Computed values

Within r²SCAN, TiTaCN [P3m1] (on the lattice of ZrTaCN) is found to have a ρ_ph(300 K) in the ab plane of 62.88 uOhm cm, a phonon resistivity ρ_ph parallel to c at room temperature of 38.82 uOhm cm, an electron-phonon coupling strength λ of 0.525 and an electron mean free path λ (300 K) of 5.050 nm. Within GGA-PBE, TmTa3O6 [P-62m] (remark: 4f levels left out) is found to have a computed E_g (direct) of 1.78 eV.